{"formula": "Be7NbO9F", "sg": "P21, No. 4", "case": "without spin polarization", "xc": "r²SCAN", "formation energy [eV/atom]": -2.98}
{"formula": "AgAu3I4", "sg": "C2/m, No. 12", "xc": "HSE06+D3", "formation energy [eV/atom]": -0.04}
{"formula": "wurtzite gallium antimonide", "sg": "P63mc, No. 186", "xc": "r²SCAN+rVV10", "formation energy [eV/atom]": -0.20, "expt.": "GaSb (F-43m): formation enthalpy = -41.8 kJ/mol, or -0.217 eV/atom (298 K)"}
{"formula": "CaCrN2", "sg": "R-3m, No. 166", "xc": "r²SCAN+rVV10", "formation energy [eV/atom]": -0.94}
{"formula": "LuCo5Pt4", "sg": "I4/mmm, No. 139", "xc": "r²SCAN", "formation energy [eV/atom]": -0.45}
{"formula": "LaNi2P2", "sg": "I4/mmm", "xc": "GGA-PBE", "formation energy [eV/atom]": -1.01}
{"formula": "HfZrB2O", "sg": "R3m", "xc": "r²SCAN", "formation energy [eV/atom]": -1.70}
{"formula": "FeCo2CSn", "sg": "P4/mmm, No. 123", "xc": "GGA-PBE", "formation energy [eV/atom]": 0.00}
{"formula": "BaAl2Te4", "sg": "P4/nbm, No. 125", "xc": "r²SCAN+rVV10", "formation energy [eV/atom]": -1.06}
{"formula": "Ba2BiCuSe4", "sg": "I-42d, No. 122", "xc": "r²SCAN+rVV10", "formation energy [eV/atom]": -1.23}
{"formula": "LaPb3", "sg": "Pm-3m, No. 221", "xc": "GGA-PBEsol", "formation energy [eV/atom]": -0.49, "expt.": "formation enthalpy = -206 kJ/mol (AuCu3 type, 298 K, calorimetry)"}
{"formula": "PdCu5", "sg": "F-43m, No. 216", "xc": "GGA-PBE", "formation energy [eV/atom]": 0.04}